RaAuSF (space group P4/nmm) / PET-MAD-S 1.6 (machine-learned potential) / cell volume (Z = 2) 184.4 Å³ / volume per atom 23.05 Å³
cubic PtCuCo (space group F4̄3m) / GGA-PBE / cell volume (12 atoms) 180.4 Å³
MnPtAgGe (space group F-43m) / AM05 / cell volume 243.2 Å³ / number of atoms in the cell 16 / volume per atom 15.20 Å³
LaBi3O6 (space group P1) / r2SCAN meta-GGA / cell volume 552.3 Å³ / number of formula units Z 3
Sr2Ca2InBi (space group Pmm2) / GGA-PBE / cell volume 226.9 Å³ / number of formula units Z 1
trigonal Pb₂CdBr₆ (space group P3̄1m) / rev-vdW-DF2 / cell volume (9 atoms) 302.0 Å³
TlSe-type thallium indium ditelluride / r2SCAN meta-GGA / cell volume (Z = 4) 545.8 Å³
rhombohedral BaNiCu₂ (space group R3̄m) / HISS / cell volume (hexagonal axes, 12 atoms) 253.0 Å³
trigonal Sr₅Nb₄O₁₅ (space group P3̄c1) / r2SCAN0 / cell volume 628.8 Å³ / number of atoms in the cell 48 / volume per atom 13.10 Å³
tetragonal Li₂MnF₆ (lithium hexafluoromanganate(IV)) (space group P4₂/mnm) / GGA-PBEsol / cell volume 183.4 Å³ / number of atoms in the cell 18 / volume per atom 10.19 Å³
hexagonal Ti₃W₂Si₃ (space group P6₃/mcm) / MACE-MPA-0 (machine-learned potential) / cell volume 244.5 Å³ / number of formula units Z 2 / volume per atom 15.28 Å³
ZrCo3Si2 (space group P6/mmm) / BEEF-vdW / cell volume 77.42 Å³ / number of atoms in the cell 6